Simulation summary

HLE17 predicts that tetragonal NiCo2Pd (#99) (remark: another spin order may be lower) has a net magnetic moment of 4.33 μB/formula unit.

HSE06 predicts that TiCr3Te8 (R-3m) has a magnetic moment of 8.31 μB per formula unit.

HSE06 gives orthorhombic Y2TiO5 a net moment per formula unit of 0.00 μB.

HSE06 predicts that orthorhombic Li2GeSiO2N2 (#31) has a total spin moment of 0.00 μB/formula unit.

r2SCAN predicts that trigonal Rb2AgRuBr6 (#164) has a total spin moment per formula unit of 0.00 μB.

r2SCAN predicts that monoclinic Tl2CuF4 (#12) has a net magnetic moment of 0.00 μB per formula unit.

HSE06 predicts that cubic Cd8Se7S (#216) has a net magnetic moment of 0.00 μB per formula unit.

r2SCAN+U gives monoclinic Y2FeCrO6 (#14) a total spin moment per formula unit of 0.00 μB.

r2SCAN+U gives 12R-Rb2LiFeF6 a net magnetic moment of 0.00 μB per formula unit.

PBEsol gives hexagonal Sc2Ni3Ga (#194) a net magnetic moment of 0.00 μB per formula unit.

r2SCAN+rVV10 gives orthorhombic difluorochloronium tetrafluoroborate (#38) a magnetic moment per formula unit of 0.00 μB.

HSE06 gives orthorhombic BaGeSiO5 (#33) a net magnetic moment per formula unit of 0.00 μB.

r2SCAN gives Pd2P2O7 (P-31m) a net moment of 0.00 μB/formula unit.

r2SCAN predicts that cubic MnRuPt6 (#225) has a magnetic moment per formula unit of 0.00 μB.

r2SCAN predicts that tetragonal cerium nickel borocarbide (#139) has a net magnetic moment of 0.53 μB/formula unit.

r2SCAN+rVV10 predicts that Rb4Pd (Pmmn) has a magnetic moment per formula unit of 0.00 μB.

r2SCAN gives hexagonal Hf3Ti (#187) a magnetic moment per formula unit of 0.00 μB.

PBE+U gives orthorhombic LiV2O5 (#31) (remark: other calculations of this phase find no net moment) a total magnetic moment of 1.00 μB/formula unit.

PBE gives Fe2CoSi (P4/mmm) (remark: another spin order may be lower) a magnetic moment of 5.03 μB per formula unit.

r2SCAN predicts that orthorhombic RbFeTi2O6 (#71) has a net magnetic moment per formula unit of 0.00 μB.

LDA gives monoclinic V4Mn5O12 (#15) a net magnetic moment of 28.63 μB/formula unit.

r2SCAN gives Ag16FeAl7B8O32 (P1) (remark: the magnetic order is undecided) a net moment per formula unit of 5.00 μB.

r2SCAN+U gives tetragonal Cs2FeF5 (#123) a net magnetic moment per formula unit of 0.00 μB.

PBEsol+SOC gives tetragonal MnCo2AgN (#123) (remark: another spin order may be lower) a magnetic moment per formula unit of 5.89 μB.

r2SCAN predicts that monoclinic BaAgZnO3 (#14) has a net magnetic moment of 0.00 μB per formula unit.

r2SCAN gives CsZn2AlTe4 (Cmc21) a magnetic moment per formula unit of 0.00 μB.

r2SCAN predicts that tetragonal Mg5BeSb2N2 (#123) has a net moment per formula unit of 0.00 μB.

PBEsol+U gives monoclinic Ca2CuF8 (#12) (remark: other calculations of this phase find no net moment) a net magnetic moment per formula unit of 1.00 μB.

PBE+U predicts that Ca5Mn4CO13 (Pm) (remark: another spin order may be lower) has a net moment of 16.01 μB per formula unit.

r2SCAN gives rhombohedral Ti25Pd27Sn26 (#146) (remark: the magnetic order is undecided) a total spin moment of 3.45 μB/formula unit.

HSE06 gives Rh7Co2 (P-31m) (remark: not the ground state) a net magnetic moment per formula unit of 11.51 μB.

r2SCAN gives monoclinic Cr5SBr8 (#12) a total magnetic moment of 0.00 μB per formula unit.